First-principles data

With DFT-PBEsol, we obtain for SnGe7 (Pmm2) a unit cell volume of 194.5 Å³ and a number of formula units Z of 1.

With DFT-PBE, we obtain for LiFeF3 (P-1) a unit cell volume (10 atoms) of 111.4 Å³.

Calculations on hexagonal Ru$_6$Ge$_2$Si (P-6) with DFT-PBEsol yield a unit cell volume of 124.5 Å³, a number of formula units Z of 1 and a volume per atom of 13.83 Å³.

With DFT-PBE, we obtain for rock-salt NbN a unit cell volume of 86.28 Å³, a number of formula units Z of 4 and a volume per atom of 10.79 Å³.

With PET-OMat-S (machine-learned potential), we obtain for orthorhombic CdZnS$_2$ (Pmc2$_1$) a unit cell volume of 184.2 Å³ and a number of formula units Z of 2.

With DFT-PBE, we obtain for ZnTe (P-43n) a unit cell volume (Z = 8) of 434.6 Å³ and a volume per atom of 27.16 Å³.

Calculations on cubic CaGa$_2$O$_4$ (Fd-3m) with DFT-HSE06 yield a unit cell volume (56 atoms) of 655.2 Å³ and a volume per atom of 11.70 Å³.

Calculations on rhombohedral Ba$_3$Y$_4$O$_9$ (R3) with DFT-r2SCAN yield a unit cell volume (hexagonal axes) of 817.4 Å³, a number of atoms in the cell of 48 and a volume per atom of 17.03 Å³.

Calculations on trigonal NiAl$_5$ (P-3m1) with DFT-r2SCAN yield a unit cell volume of 88.20 Å³, a number of formula units Z of 1 and a volume per atom of 14.70 Å³.

With DFT-PBEsol, we obtain for rhombohedral Ta$_2$Fe$_3$Ni (R-3m) a unit cell volume (hexagonal axes, Z = 3) of 224.8 Å³ and a volume per atom of 12.49 Å³.

Calculations on monoclinic YRh$_3$P$_2$ (C2/m) with DFT-r2SCAN yield a unit cell volume (36 atoms) of 553.0 Å³.

Calculations on monoclinic RbCsI$_2$O$_6$ (Pm) with optB86b-vdW yield a unit cell volume of 189.3 Å³ and a number of formula units Z of 1.